DFT results

DFT (r2SCAN) predicts that monoclinic Cu3 F2 Se2 [P2₁/c] has an energy above hull of 115 meV/atom, a cohesive energy of 3.43 eV/atom, a states at Fermi level of 0.14 per eV per atom, an unenhanced Sommerfeld coefficient of 2.24 mJ/(mol K²) and a density of 5.38 g/cm³.
DFT (r2SCAN) gives tetragonal In2 Ni1 Pd1 [P4/mmm] an energy above hull of 67 meV/atom, a cohesive energy of 3.72 eV/atom, a states at Fermi level of 0.36 per eV per atom, an unenhanced Sommerfeld coefficient of 3.44 mJ/(mol K²) and a density of 10.07 g/cm³.
DFT (r2SCAN) predicts that tetragonal La1 Ni9 Zn2 [P4/mbm] has an energy above hull of 25 meV/atom, a cohesive energy of 4.24 eV/atom, a states at Fermi level of 0.85 per eV per atom, an unenhanced Sommerfeld coefficient of 24.0 mJ/(mol K²) and a density of 8.60 g/cm³.
DFT (r2SCAN) gives tetragonal Ag1 Ba2 Mg3 Sn4 [P4̄m2] an energy above hull of 52 meV/atom, a cohesive energy of 3.01 eV/atom, a states at Fermi level of 0.33 per eV per atom, an unenhanced Sommerfeld coefficient of 7.8 mJ/(mol K²), a density of 5.40 g/cm³ and a formation energy with spin-orbit coupling of -0.497 eV/atom.
DFT (r2SCAN) gives Y2RuPt3Ge4 [P-4m2] an energy above hull of 0.0 meV/atom, a cohesive energy of 5.62 eV/atom, a states at Fermi level of 0.34 per eV per atom, an unenhanced Sommerfeld coefficient of 8.0 mJ/(mol K²), a density of 10.59 g/cm³ and a formation energy with spin-orbit coupling of -0.901 eV/atom.
DFT (r2SCAN) predicts that monoclinic ordered BaPd₃Sn₀.₅Ge₀.₅ [C2/m] has an energy above hull of 31 meV/atom, a cohesive energy of 4.22 eV/atom, a states at Fermi level of 0.42 per eV per atom, an unenhanced Sommerfeld coefficient of 5.00 mJ/(mol K²), a density of 7.99 g/cm³ and a formation energy with spin-orbit coupling of -0.639 eV/atom.
DFT (r2SCAN) predicts that tetragonal Ru1 Ta8 [I4/mmm] has an energy above hull of 8 meV/atom, a cohesive energy of 7.92 eV/atom, a states at Fermi level of 0.93 per eV per atom, an unenhanced Sommerfeld coefficient of 19.62 mJ/(mol K²), a density of 16.38 g/cm³ and a formation energy with spin-orbit coupling of -0.152 eV/atom.
DFT (r2SCAN) predicts that La2PtAu3 [Pmm2] has an energy above hull of 27 meV/atom, a cohesive energy of 4.90 eV/atom, a states at Fermi level of 0.59 per eV per atom, an unenhanced Sommerfeld coefficient of 8.28 mJ/(mol K²), a density of 12.2 g/cm³ and a formation energy with spin-orbit coupling of -0.934 eV/atom.
DFT (r2SCAN) predicts that tetragonal B2 Co5 Hf3 [P4/mbm] has an energy above hull of 24 meV/atom, a cohesive energy of 5.99 eV/atom, a states at Fermi level of 0.28 per eV per atom, an unenhanced Sommerfeld coefficient of 6.6 mJ/(mol K²), a density of 11.6 g/cm³ and a formation energy with spin-orbit coupling of -0.488 eV/atom.
DFT (r2SCAN) predicts that monoclinic Ag1 S1 Se1 [P2/m] has an energy above hull of 43 meV/atom, a cohesive energy of 2.83 eV/atom, a states at Fermi level of 0.46 per eV per atom, an unenhanced Sommerfeld coefficient of 3.30 mJ/(mol K²) and a density of 5.24 g/cm³.
DFT (r2SCAN) gives orthorhombic Ir1 Ni2 Rh1 [Pmm2] an energy above hull of 52 meV/atom, a cohesive energy of 5.43 eV/atom, a states at Fermi level of 1.15 per eV per atom, an unenhanced Sommerfeld coefficient of 10.80 mJ/(mol K²), a density of 13.79 g/cm³ and a formation energy with spin-orbit coupling of 0.027 eV/atom.
DFT (r2SCAN) predicts that tetragonal Ca1 Rh4 Zn8 [I4/mmm] has an energy above hull of 37 meV/atom, a cohesive energy of 3.17 eV/atom, a states at Fermi level of 0.32 per eV per atom, an unenhanced Sommerfeld coefficient of 9.9 mJ/(mol K²) and a density of 8.06 g/cm³.
r²SCAN+U+rVV10 predicts that trigonal Ag1 Cl9 Mn2 Rb3 [P3̄m1] has an energy above hull of 2 meV/atom, a states at Fermi level of 0.13 per eV per atom, an unenhanced Sommerfeld coefficient of 4.8 mJ/(mol K²) and a density of 3.46 g/cm³.
DFT (r2SCAN) gives orthorhombic Cu1 Rh1 Y2 [Amm2] an energy above hull of 15 meV/atom, a cohesive energy of 4.96 eV/atom, a states at Fermi level of 0.71 per eV per atom, an unenhanced Sommerfeld coefficient of 6.72 mJ/(mol K²) and a density of 6.70 g/cm³.
DFT (r2SCAN) gives tetragonal Pt9 W1 Zn2 [P4/mmm] an energy above hull of 0.0 meV/atom, a cohesive energy of 5.54 eV/atom, a states at Fermi level of 0.61 per eV per atom, an unenhanced Sommerfeld coefficient of 17.2 mJ/(mol K²), a density of 19.17 g/cm³ and a formation energy with spin-orbit coupling of -0.344 eV/atom.
DFT (r2SCAN) gives Heusler Ni₂NbSn an energy above hull of 87 meV/atom, a cohesive energy of 4.95 eV/atom, a states at Fermi level of 0.51 per eV per atom, an unenhanced Sommerfeld coefficient of 4.84 mJ/(mol K²), a density of 9.40 g/cm³ and a formation energy with spin-orbit coupling of -0.196 eV/atom. Measurements on it find a Sommerfeld coefficient of 5.16 mJ/(mol K²) (Heusler) and a density of 9.34 g/cm³ (AlCu2Mn type, powder, X-ray density).